According to DFT-PBEsol, GaInZnSe4 (I-4, no. 82) (remark: doubtful) has a one-third of the trace of the high-frequency dielectric tensor of 8.298 and a directionally averaged long-wavelength refractive index of 2.881.